First-principles data

Q: What does r2SCAN+U give for Ca2AlMoO5 (No. 9)?
A: The electric field gradient Vzz at Al is -2.15 ×10²¹ V/m², the asymmetry parameter of the electric field gradient at Al is 0.46, the Al quadrupolar coupling magnitude is 7.60 MHz, the highest pure quadrupole resonance frequency of aluminum is 2.20 MHz, the electric field gradient Vzz at Mo is 9.81 ×10²¹ V/m² and the asymmetry parameter of the electric field gradient at Mo is 0.26.

Q: What does r2SCAN+rVV10 give for La3Pd3Bi4 (I-43d)?
A: The electric field gradient Vzz at La is 4.56 ×10²¹ V/m², the asymmetry parameter of the electric field gradient at La is 0.00, the La quadrupolar coupling magnitude is 22.7 MHz, the highest pure quadrupole resonance frequency of lanthanum is 4.86 MHz, the electric field gradient Vzz at Pd is -3.24 ×10²¹ V/m² and the asymmetry parameter of the electric field gradient at Pd is 0.00.

Task: estimate the r2SCAN+rVV10 result for YCuSnTe2Se (Cmcm).
Answer: electric field gradient Vzz at Sn -4.03 ×10²¹ V/m², asymmetry parameter of the electric field gradient at Sn 0.91, electric field gradient Vzz at Te -7.34 ×10²¹ V/m², asymmetry parameter of the electric field gradient at Te 0.60, electric field gradient Vzz at Se -14.5 ×10²¹ V/m² and asymmetry parameter of the electric field gradient at Se 0.49

Q: What does r2SCAN+U give for LiNpClF4 (C2/m)?
A: The electric field gradient Vzz at Li is 0.104 ×10²¹ V/m², the asymmetry parameter of the electric field gradient at Li is 0.66, the Li quadrupolar coupling magnitude is 0.100 MHz, the highest pure quadrupole resonance frequency of lithium is 0.054 MHz, the electric field gradient Vzz at Cl is 4.88 ×10²¹ V/m² and the asymmetry parameter of the electric field gradient at Cl is 0.56.

Task: estimate the r²SCAN result for MoNi (No. 11).
Answer: electric field gradient Vzz at Mo 5.03 ×10²¹ V/m², asymmetry parameter of the electric field gradient at Mo 0.81, Mo quadrupolar coupling magnitude 2.68 MHz, highest pure quadrupole resonance frequency of molybdenum 0.731 MHz, electric field gradient Vzz at Ni -0.62 ×10²¹ V/m² and asymmetry parameter of the electric field gradient at Ni 0.95

Task: estimate the r²SCAN result for TaFeAl (No. 74).
Answer: electric field gradient Vzz at Al 1.44 ×10²¹ V/m², asymmetry parameter of the electric field gradient at Al 0.89, Al quadrupolar coupling magnitude 5.11 MHz and highest pure quadrupole resonance frequency of aluminum 1.38 MHz

Task: estimate the r²SCAN result for BaCuZn (No. 12).
Answer: electric field gradient Vzz at Ba 6.41 ×10²¹ V/m², asymmetry parameter of the electric field gradient at Ba 0.92, Ba quadrupolar coupling magnitude 36.6 MHz, highest pure quadrupole resonance frequency of barium 20.7 MHz, electric field gradient Vzz at Cu 4.25 ×10²¹ V/m² and asymmetry parameter of the electric field gradient at Cu 0.82

Task: estimate the r²SCAN result for BaAg2F8 (No. 82).
Answer: electric field gradient Vzz at Ag -18.5 ×10²¹ V/m² and asymmetry parameter of the electric field gradient at Ag 0.08

Q: What does r²SCAN give for YPd2Sn (No. 11)?
A: The electric field gradient Vzz at Y is -2.67 ×10²¹ V/m², the asymmetry parameter of the electric field gradient at Y is 0.12, the electric field gradient Vzz at Sn is 7.66 ×10²¹ V/m² and the asymmetry parameter of the electric field gradient at Sn is 0.10.

Task: estimate the r2SCAN+rVV10 result for Sr6Bi2P (No. 14).
Answer: electric field gradient Vzz at Bi -18.8 ×10²¹ V/m², asymmetry parameter of the electric field gradient at Bi 0.75, Bi quadrupolar coupling magnitude 192 MHz, highest pure quadrupole resonance frequency of bismuth 30.5 MHz, electric field gradient Vzz at P -2.02 ×10²¹ V/m² and asymmetry parameter of the electric field gradient at P 0.73

Task: estimate the r²SCAN result for D019 Fe3Ge.
Answer: electric field gradient Vzz at Fe 2.86 ×10²¹ V/m², asymmetry parameter of the electric field gradient at Fe 0.08, electric field gradient Vzz at Ge -0.48 ×10²¹ V/m², asymmetry parameter of the electric field gradient at Ge 0.00, Ge quadrupolar coupling magnitude 2.29 MHz and highest pure quadrupole resonance frequency of germanium 0.382 MHz

Q: What does r2SCAN+rVV10 give for Ga3ZrCl7 (Cm)?
A: The electric field gradient Vzz at Zr is -0.75 ×10²¹ V/m², the asymmetry parameter of the electric field gradient at Zr is 0.78, the Zr quadrupolar coupling magnitude is 3.19 MHz and the highest pure quadrupole resonance frequency of zirconium is 0.874 MHz.

Task: estimate the r²SCAN result for Au4Si (No. 229).
Answer: electric field gradient Vzz at Si 0.00 ×10²¹ V/m²

Task: estimate the r²SCAN result for Y12Ni6Zn (No. 204).
Answer: electric field gradient Vzz at Zn 0.00 ×10²¹ V/m²

Task: estimate the r²SCAN result for NaBCl4 (No. 121).
Answer: electric field gradient Vzz at Na -0.34 ×10²¹ V/m², asymmetry parameter of the electric field gradient at Na 0.00, Na quadrupolar coupling magnitude 0.865 MHz, highest pure quadrupole resonance frequency of sodium 0.432 MHz, electric field gradient Vzz at B 0.014 ×10²¹ V/m² and asymmetry parameter of the electric field gradient at B 0.00

Q: What does r²SCAN give for Zr4NbZn5 (No. 123)?
A: The electric field gradient Vzz at Nb is 0.46 ×10²¹ V/m², the asymmetry parameter of the electric field gradient at Nb is 0.00, the Nb quadrupolar coupling magnitude is 3.58 MHz and the highest pure quadrupole resonance frequency of niobium is 0.596 MHz.